Calculated properties

| crystal | symmetry | system | functional | result |
|---|---|---|---|---|
| L12 Pt3Sn | Pm-3m | Ti substituting for Sn, 1 in 8 | r²SCAN | lattice parameter along the a axis 4.013 Å; mean dopant-site bond length (CN = 12) 2.775 Å; volume change per atom -0.914 % |
| rhombohedral strontium bismuth hafnium oxide (SrBi2HfO6) | R3 | pressure: 6 GPa | HSE06 | lattice parameter along the a axis 5.938 Å; c-axis length 14.48 Å; calculated density 8.786 g/cm^3; average nearest-neighbor distance 2.153 Å; min. O–1NN distance 2.036 Å; longest O bond length in the first coordination shell 2.367 Å |
| hexagonal zirconium cobalt antimonide (Zr5CoSb3) | P63/mcm | Zr-site Ta (17-fold site), 1/20 substitution | r²SCAN | lattice parameter along the a axis 8.604 Å; c-axis length 5.758 Å; mean dopant-site bond length (CN = 2) 2.466 Å; volume change per atom -0.763 % |
| orthorhombic potassium sodium phosphide (KNa2P) | Pmmn | under biaxial strain of +0.75% in the (001) plane | HSE06 | lattice parameter along the a axis 4.960 Å; cell parameter along the b axis 6.493 Å; c-axis length 7.014 Å; calculated density 1.706 g/cm^3; average nearest-neighbor distance 3.056 Å; min. P–1NN distance 2.920 Å |